| crystal | space group | theory | result |
|---|---|---|---|
| LiAm3TaO6 | R-3c, rhombohedral | r²SCAN | electron mass m* in the basal (ab) plane 2.1 m₀; electron mass parallel to the c-axis 0.87 m₀ |
| UGeI6 | C2/m | r2SCAN+rVV10 | me* (18° from [100]) 6.8 m₀; electron effective mass along b 13 m₀; electron effective mass in a direction tilted 18 degrees from the perpendicular to the ab plane 39 m₀ |
| Li5CuSe3 | C2/c | r²SCAN | me* at 4° from c 0.21 m₀; electron effective mass along b 0.32 m₀; conduction-band effective mass 4° off the bc-plane normal 0.35 m₀ |
| Li4Ba2SrP4 | Immm | r²SCAN | electron effective mass along b 0.23 m₀; electron m* (∥ a) 1.0 m₀; electron mass parallel to the c-axis 40 m₀ |
| monoclinic Ag2Mo2O7 | - | r²SCAN | electron effective mass along b 4.8 m₀; me* (8° from [100]) 6.0 m₀; electron effective mass in a direction tilted 8 degrees from the perpendicular to the ab plane 18 m₀ |
| CsRbSiO3 | C2/m, monoclinic | r²SCAN | electron effective mass along b 0.40 m₀; electron effective mass me* at 10° to [10−1] 0.42 m₀; electron effective mass me* at 14° to [101] 0.43 m₀ |
| KAg3O2 | Ibam, orthorhombic | r²SCAN | electron mass parallel to the c-axis 0.84 m₀; electron effective mass along b 1.2 m₀; electron m* (∥ a) 1.7 m₀ |
| Rb3CeNb2O8 | P-3m1, trigonal | r2SCAN+U | electron mass m* in the basal (ab) plane 1.4 m₀; electron mass parallel to the c-axis 2.8 m₀ |
| K2Au(HF2)F4 | P-1 | r²SCAN | electron effective mass me* at 16° to [101] 35 m₀ |
| (H3O)K(HSO4)2 | P2_1/c, monoclinic | r²SCAN | electron effective mass along b 0.56 m₀; me* at 8° from c 0.58 m₀; conduction-band effective mass 8° off the bc-plane normal 0.59 m₀ |
| Ca2In2O5 | Pnma, orthorhombic | r²SCAN | electron m* (∥ a) 0.36 m₀; electron effective mass along b 0.39 m₀; electron mass parallel to the c-axis 0.41 m₀ |
| CsCuThSe3 | Cmcm, orthorhombic | r2SCAN+rVV10 | electron m* (∥ a) 0.52 m₀; electron effective mass along b 1.6 m₀; electron mass parallel to the c-axis 1.7 m₀ |